Simulation summary

LiCuS (P42/mmc) by r²SCAN -> unit cell volume (Z = 2) 85.81 Å³
HfNbCSi (R3m) by PET-OMAD-S (machine-learned potential) -> unit cell volume (hexagonal axes, Z = 3) 174.2 Å³